Simulation summary

chromium in Im-3m, No. 229 by PBEsol → unit cell volume (2 atoms) 22.30 Å³, volume per atom 11.15 Å³
intermetallic AuCuSnBi in P2/m, No. 10 by PBE → unit cell volume 183.2 Å³, number of atoms in the cell 8, volume per atom 22.90 Å³
palladium(II) selenide in P4_2/mbc, No. 135 by B3LYP → unit cell volume (48 atoms) 1015 Å³
ordered In0.6Ga0.2Al0.2P in R3m, No. 160 by r²SCAN → unit cell volume (hexagonal axes, 30 atoms) 706.6 Å³, volume per atom 23.55 Å³
spinel magnesium orthogermanate by r²SCAN → unit cell volume 560.6 Å³, number of formula units Z 8
ZrSiO4 in F-43m by LDA → unit cell volume 548.8 Å³, number of formula units Z 4
Ca3Al2In4 in C2/m by r²SCAN (remark: doubtful: this method may have relaxed the cell to another structure than the given one) → unit cell volume 467.2 Å³, number of atoms in the cell 18
manganese palladium sulfide Mn5PdS8 in C2/m, No. 12 by r²SCAN → unit cell volume 523.3 Å³, number of atoms in the cell 28, volume per atom 18.69 Å³